Calculated properties

β-silicon nitride, defect pair of O replacing N and O replacing N by HSE06 hybrid DFT (remark: some electrons of O_N–O_N(-3) may be the host's own; the host may rearrange around O_N(-1)) -> E_bind (energy cost of separating the pair) for (O_{N}–O_{N})^{-3} formed from O_{N}^{-1} + O_{N}^{-1} + e⁻ 0.92 eV
Ca3YRh8 [R3m] by r2SCAN meta-GGA -> imaginary dielectric function ε2 (interband only) at 3 eV 13, imaginary dielectric function ε2 (interband only) at 5 eV 5.7
TlBiCl6 [P312] by mTASK -> calculated smallest direct gap 3.137 eV
(110) β-NaFeO2-type magnesium silicon nitride surface by r2SCAN meta-GGA -> surface energy 2.1 J/m²
triclinic C9H7N5 [P-1] by HSE06+D3 -> calculated bandgap 4.8 eV
monoclinic PdNiTe4 [P2/m], +2.25% shear, axes [001] and [010] by HSE06+D3(BJ) -> calculated bandgap 0.0 eV
rhombohedral barium hexafluoroplumbate [R-3m] by r2SCAN meta-GGA -> bandgap pressure coefficient αP 21.3 meV/GPa, calculated band gap volume deformation potential -1.16 eV, calculated hydrostatic deformation potential of the lowest direct gap (dE/d ln V) -1.16 eV, K 54.4 GPa
orthorhombic Mg8NiSn2 [Immm] by r2SCAN meta-GGA -> CIELAB lightness 87, color coordinate a* -1, CIELAB yellow-blue coordinate b* -1, C* 1
rhombohedral Ba3Lu4O9 [R3], F replacing O, Wyckoff position 9b at (0.0, 0.54, 0.58) by r²SCAN with HSE06 band edges (remark: further charges may be stable) -> (+1/0) level relative to the valence band maximum 4.56 eV
Cd2TeSe [P-4m2] by r²SCAN+rVV10 -> hole effective mass mh* in the (001) plane 0.55 m_0, hole effective mass along the c axis 0.70 m_0
orthorhombic YCoAl4 [Pmma] by r2SCAN meta-GGA -> ΔHf -0.5 eV/atom
tetragonal Fe2Co5Ni2Si [P4/mmm] by OFR2 -> ΔHf 0.1 eV/atom
monoclinic Rh3Zn7 [C2/m] by r2SCAN meta-GGA -> density of states at the Fermi level 0.26 per eV per atom
orthorhombic AgZrSnS4 [Imma] by r2SCAN meta-GGA -> energy width ΔE of the hyperbolic window 0.16 eV, mean imaginary part of the interband dielectric function from 800 to 2500 nm 1.3
Ti2SnGeO8 [Cmmm], on the lattice of Hf2SnGeO8 by r2SCAN meta-GGA -> mean NN distance 1.982 Å, mean distance d_avg of the 6 nearest atoms from the Ti site 2.023 Å
triclinic CoGa2O5 [P-1] by r²SCAN+U -> volume per atom 10 Å³/atom